{"compound": "TiAl(110)/Pb2ZrTiO6(110) [perovskite (100)] stack", "method": "r2SCAN+rVV10", "minimum distance across the interface d_min [angstrom]": 1.89, "interface dipole [eV]": 1.54}
{"compound": "Sr2BiAlSe5", "space_group": "Cmc2_1", "method": "r2SCAN+rVV10", "distance between the nearest aluminum and selenium atoms [angstrom]": 2.34, "distance between the nearest bismuth and selenium atoms [angstrom]": 2.75, "distance between the nearest strontium and selenium atoms [angstrom]": 3.12}
{"compound": "LaZn2 (110)", "space_group": "Imma", "system": "Zn termination above La", "method": "DFT-r2SCAN", "electron work function [eV]": 3.13}
{"compound": "AgGeO(AsO4)", "space_group": "C2/c", "method": "DFT-r2SCAN", "energy offset between the first and second valence bands [eV]": 0.11}